{"compound": "wurtzite BP", "space_group": "P6₃mc", "measured": "BP (zincblende, F-43m): electron mass 0.67 m_e (300 K)", "method": "r2SCAN", "electron effective mass in the lightest direction [m_e]": 0.243, "m*e along the heaviest axis [m_e]": 0.424, "electron effective mass for density of states calculations [m_e]": 0.558, "energy separation to the next conduction band at the CBM [eV]": 5.00, "mh* along the lightest direction [m_e]": 0.378, "highest hole effective mass in any crystal direction [m_e]": 0.558}
{"compound": "YCuSeS", "space_group": "P3m1", "method": "r2SCAN", "electron effective mass in the lightest direction [m_e]": 0.646, "m*e along the heaviest axis [m_e]": 7.399, "electron effective mass for density of states calculations [m_e]": 3.353, "energy separation to the next conduction band at the CBM [eV]": 2.02, "mh* along the lightest direction [m_e]": 0.602, "highest hole effective mass in any crystal direction [m_e]": 1.091}
{"compound": "monoclinic TlInCl₂", "space_group": "C2/m", "method": "r2SCAN", "electron effective mass in the lightest direction [m_e]": 0.26, "m*e along the heaviest axis [m_e]": 0.38, "electron effective mass for density of states calculations [m_e]": 0.66, "energy separation to the next conduction band at the CBM [eV]": 1.16, "closest approach in energy of the next band to the lowest conduction band in the vicinity of the CBM [eV]": 0.87, "mh* along the lightest direction [m_e]": 0.26}
{"compound": "orthorhombic InS", "space_group": "Pnnm", "measured": "electron mass 0.4 m_e (orthorhombic)", "method": "PBE", "electron effective mass in the lightest direction [m_e]": 0.27, "m*e along the heaviest axis [m_e]": 1.19, "electron effective mass for density of states calculations [m_e]": 0.86, "energy separation to the next conduction band at the CBM [eV]": 0.87, "closest approach in energy of the next band to the lowest conduction band in the vicinity of the CBM [eV]": 0.44, "mh* along the lightest direction [m_e]": 0.43}
{"compound": "orthorhombic SrTa₂N₄", "space_group": "Cmcm", "method": "r2SCAN", "electron effective mass in the lightest direction [m_e]": 0.28, "m*e along the heaviest axis [m_e]": 0.89, "electron effective mass for density of states calculations [m_e]": 0.56, "energy separation to the next conduction band at the CBM [eV]": 0.87, "closest approach in energy of the next band to the lowest conduction band in the vicinity of the CBM [eV]": 0.57, "mh* along the lightest direction [m_e]": 0.63}
{"compound": "orthorhombic LiSbS₂", "space_group": "Fdd2", "method": "r2SCAN", "electron effective mass in the lightest direction [m_e]": 0.21, "m*e along the heaviest axis [m_e]": 1.36, "electron effective mass for density of states calculations [m_e]": 1.01, "energy separation to the next conduction band at the CBM [eV]": 0.00, "closest approach in energy of the next band to the lowest conduction band in the vicinity of the CBM [eV]": 0.00, "mh* along the lightest direction [m_e]": 0.14}
{"compound": "tetragonal GeCl₂", "space_group": "P4₁2₁2", "method": "r2SCAN", "electron effective mass in the lightest direction [m_e]": 0.51, "m*e along the heaviest axis [m_e]": 2.02, "electron effective mass for density of states calculations [m_e]": 1.43, "energy separation to the next conduction band at the CBM [eV]": 0.00, "closest approach in energy of the next band to the lowest conduction band in the vicinity of the CBM [eV]": 0.00, "mh* along the lightest direction [m_e]": 0.39}
{"compound": "NaGeP", "space_group": "R3m", "method": "PBE", "electron effective mass in the lightest direction [m_e]": 0.23, "m*e along the heaviest axis [m_e]": 0.44, "electron effective mass for density of states calculations [m_e]": 0.94, "energy separation to the next conduction band at the CBM [eV]": 2.10, "closest approach in energy of the next band to the lowest conduction band in the vicinity of the CBM [eV]": 1.81, "mh* along the lightest direction [m_e]": 0.17}